Simulation summary

When A15 Zr₃Au (space group Pm3̄n) is calculated with SCAN, the cell volume V (8 atoms) is 164.8 Å³.
We ran r²SCAN+rVV10 on tetragonal HfGe₄Bi₅ (space group P4/mmm) and found that its cell volume (10 atoms) is 273.9 Å³.
We ran LDA on Zr2TiNbN4 (space group P3m1) and found that its volume of the unit cell is 85.20 Å³ and its number of formula units Z is 1.
We ran GGA-PBEsol on RbAuC2 (space group P42/mmc) and found that its unit cell volume is 211.1 Å³ and its number of formula units Z is 2.
When rhombohedral thallium arsenic selenide (space group R3m) is calculated with r²SCAN, the conventional cell volume (hexagonal axes, Z = 3) is 632.1 Å³.
When tetragonal Cr-Zn-Ga compound Cr₄ZnGa (space group P4/nmm) is calculated with r²SCAN (remark: not the ground state; doubtful: the cells may be in different spin or electronic states, so their differences needn't come from the stated change), the cell volume is 154.4 Å³, the number of atoms in the cell is 12 and the volume per atom is 12.87 Å³.
We ran GGA-PBE on orthorhombic RbCuHfSe₃ (rubidium copper hafnium selenide) (space group Cmcm) and found that its cell volume is 622.1 Å³, its number of formula units Z is 4 and its volume per atom is 25.92 Å³.
We ran r²SCAN+U on orthorhombic CsMnAlF₆ (cesium manganese aluminum fluoride) (space group Imma) and found that its conventional cell volume is 546.5 Å³ and its number of atoms in the cell is 36.
We ran r²SCAN on hexagonal mercury sulfide (space group P6₃mc) and found that its volume of the conventional unit cell is 209.3 Å³ and its number of atoms in the cell is 8.
When cubic Au-Al-Ga compound AuAlGa (space group F4̄3m) is calculated with GGA-PBEsol, the unit cell volume is 218.0 Å³ and the number of atoms in the cell is 12.
We ran GGA-PBEsol on hexagonal Eu-Ag compound EuAg₅ (space group P6/mmm) and found that its unit-cell volume (6 atoms) is 121.8 Å³.
When orthorhombic RaBaSiS₄ (space group Pnma) is calculated with r²SCAN+rVV10, the unit cell volume is 752.4 Å³ and the number of atoms in the cell is 28.
When orthorhombic Mg-Pd-Al-Ga compound Mg₆Pd₂AlGa (space group Pmm2) is calculated with GGA-PBEsol, the cell volume V is 189.2 Å³ and the number of atoms in the cell is 10.
We ran HSE on L12 TiPt3 (space group Pm-3m) and found that its cell volume V (Z = 1) is 59.74 Å³.
When Cs2SnAs2 (space group Ibam) is calculated with r²SCAN, the volume of the conventional unit cell is 812.1 Å³ and the number of atoms in the cell is 20.
We ran SevenNet-l3i5+D3(BJ) (machine-learned potential) on ZrTi3O8 (space group C222) and found that its volume of the conventional unit cell (24 atoms) is 295.6 Å³ and its volume per atom is 12.32 Å³.
We ran r²SCAN on orthorhombic cesium cyanate (space group Ima2) and found that its cell volume V is 341.6 Å³ and its number of formula units Z is 4.
When Cu2RhTeO6 (space group P-1) is calculated with r²SCAN+U, the unit cell volume is 246.8 Å³ and the number of atoms in the cell is 20.
When tetragonal ordered Sc₀.₅Al₀.₅N (space group P4/mmm) is calculated with PET-OMat-S (machine-learned potential), the unit cell volume (4 atoms) is 40.84 Å³.
We ran B3LYP on tetragonal tellurium tetraiodide (space group I4₁/amd) (remark: it relaxed far from the starting structure) and found that its unit-cell volume (80 atoms) is 12940 Å³.
We ran r²SCAN on orthorhombic iodic acid (space group P2₁2₁2₁) and found that its unit cell volume (20 atoms) is 252.6 Å³.
When triclinic V-Zn compound V₂Zn₃ (space group P1̄) is calculated with PET-OMat-S (machine-learned potential), the unit-cell volume (Z = 1) is 70.95 Å³.
We ran r²SCAN+U on Sr3ZnCoO6 (space group P-1) and found that its volume of the conventional unit cell (44 atoms) is 566.7 Å³.
We ran r²SCAN on orthorhombic FrAuS (francium gold sulfide) (space group Cmcm) and found that its cell volume V (12 atoms) is 429.9 Å³.